DFT results

formula  space group  case  experiment  method  remark  result
sodium lithium manganese chloride (Na3Li3MnCl8)  R-3m  -  -  r2SCAN+U shifted to the HSE06 gap  -  absorption threshold for vertical transitions at α = 1 μm⁻¹ 6.40 eV; theoretical absorption edge offset above Eg 0.79 eV; absorption threshold for vertical transitions at α = 10 μm⁻¹ 7.31 eV; α_dir(589 nm) 0.00 per μm; ideal solar cell efficiency for a 0.5 μm thick absorber with direct absorption only 0.0 %
In0.0625Al0.9375N/AlN on GaN(0001)  -  -  -  HSE06 + SOC  this method failed a lab check: barrier for holes  valence band offset ΔEv (positive if lower in the second layer) -0.0461 eV
Ta2Mo3IrAl2  P4mm  -  -  vdW-DF-cx  -  theoretical energy band gap 0.0 eV
Fm-3m Ni(110) on F-43m SiC(110)  -  -  Ni on SiC (4H): Schottky barrier for electrons = 1.6 eV (film, (0001) face, 298 K, n-type epilayer, Si face, ideality factor 1.09, current-voltage), Schottky barrier for holes = 1.31 eV ((0001) face, p-type, ideality 1.29, I-V)  r2SCAN+rVV10 with HSE06 band edges  this method failed a lab check: a barrier's change between two metals on one substrate  ΦBn 0.82 eV; ΦBp 1.41 eV
ruthenium arsenide (RuAs4)  P-1  -  -  r2SCAN  -  nearest-neighbour spacing d(As–As) 2.40 Å; closest Ru–As contact distance 2.43 Å
Bi1.429Sb2.571GeTe7  P-3m1  random mixed crystal  -  r2SCAN+rVV10  -  mean Bi–Te NN distance 3.14 Å; mean Sb–Te NN distance 3.09 Å
BaAgP  P-6m2  -  -  r2SCAN+rVV10  -  closest Ag–P contact distance 2.57 Å; closest Ba–Ag contact distance 3.42 Å
strontium magnesium antimonide (Sr2MgSb2)  Cmc21  missing strontium atom (VSr), site 4a at 0 0.03 0  -  HSE06  further charges may be stable  (+2/-1) level relative to the valence band maximum 0.07 eV; (+2/-1) level's depth below the conduction band minimum 1.30 eV; (-1/-2) level relative to the valence band maximum 0.18 eV; (-1/-2) level's depth below the conduction band minimum 1.18 eV